| crystal | symmetry | functional | result |
|---|---|---|---|
| Th3BSe2 | C2/m | r²SCAN+rVV10 | unscreened plasma energy of free electrons 3.01 eV; least unscreened plasma energy over polarisations 2.06 eV; lowest plasmon 13.53 eV; sunlight absorbed by an opaque piece 51 %; daylight through a 10 nm film 47 %; width of hyperbolic range 0.00 eV |
| Al8Ga3La3 | Immm | DFT (r2SCAN) | unscreened plasma energy of free electrons 4.05 eV; least unscreened plasma energy over polarisations 3.62 eV; lowest plasmon 13.57 eV; plasmonic quality −ε1/ε2 at 633 nm 0.25; sunlight absorbed by an opaque piece 33 %; daylight through a 10 nm film 16 % |
| AuMg3 | P-3c1 | DFT (r2SCAN) | unscreened plasma energy of free electrons 5.41 eV; least unscreened plasma energy over polarisations 4.64 eV; plasmonic quality −ε1/ε2 at 633 nm 0.65; sunlight absorbed by an opaque piece 28 %; daylight through a 10 nm film 18 %; mean interband ε2 from 800 to 2500 nm 35 |
| Ga4Rh5Ta | P4/mmm | DFT (r2SCAN) | unscreened plasma energy of free electrons 4.56 eV; least unscreened plasma energy over polarisations 4.05 eV; lowest plasmon 20.46 eV; sunlight absorbed by an opaque piece 45 %; daylight through a 10 nm film 25 %; width of hyperbolic range 0.00 eV |
| Pd9YLa2 | P4/mmm | DFT (r2SCAN) | unscreened plasma energy of free electrons 4.04 eV; least unscreened plasma energy over polarisations 3.57 eV; lowest plasmon 1.05 eV; width of clear window above plasmon 0.39 eV; sunlight absorbed by an opaque piece 52 %; daylight through a 10 nm film 19 % |
| LaZrAsO | P4/nmm | DFT (r2SCAN) | unscreened plasma energy of free electrons 3.31 eV; least unscreened plasma energy over polarisations 0.46 eV; lowest plasmon 1.37 eV; width of clear window above plasmon 0.34 eV; sunlight absorbed by an opaque piece 63 %; daylight through a 10 nm film 54 % |
| Ga4Zn3PdBa2 | P-4m2 | DFT (r2SCAN) | unscreened plasma energy of free electrons 4.52 eV; least unscreened plasma energy over polarisations 3.14 eV; lowest plasmon 10.98 eV; plasmonic quality −ε1/ε2 at 633 nm 0.53; sunlight absorbed by an opaque piece 37 %; daylight through a 10 nm film 29 % |
| Th4Sb3N4 | Amm2 | DFT (r2SCAN) | unscreened plasma energy of free electrons 2.94 eV; least unscreened plasma energy over polarisations 0.45 eV; lowest plasmon 1.28 eV; width of clear window above plasmon 0.19 eV; sunlight absorbed by an opaque piece 60 %; daylight through a 10 nm film 44 % |